Simulation summary

Within r²SCAN, α-V3S(110) is found to have a vacuum work function of 3.49 eV.